First-principles data

## Li3Cu3Ga2 [R3m]
r2SCAN results
phonon-limited resistivity at 300 K along the most conductive direction (r2SCAN): 7.45 μΩ cm

## Sm2BiTe (samarium bismuth telluride) [R-3m]
r2SCAN results
phonon-limited resistivity at 300 K along the most conductive direction (r2SCAN): 27.17 μΩ cm
resistivity anisotropy ρ_max/ρ_min (r2SCAN): 1.10
phonon-limited resistivity at 77 K from the Ziman formula (r2SCAN): 6.08 μΩ cm
r2SCAN phonon-limited TCR at 300 K: 0.343 % per K
electron transport lifetime τtr at 300 K (Drude model, r2SCAN): 8.9 fs
plasma energy ħω_p (r2SCAN): 4.36 eV